Computed values

Crystal  Space group  Case  Functional  Result  lab value
NaBeAlTe3  C2/c  (001) surface  r2SCAN+rVV10  surface energy σ 0.28 J/m2  -
cadmium sulfide (21-30)  P6$_3$mc  terminated by CdS over CdS, from the bulk band edges  r2SCAN+rVV10  surface electron affinity 4.86 eV  CdS (wurtzite, P63mc): surface electron affinity = 4.73 eV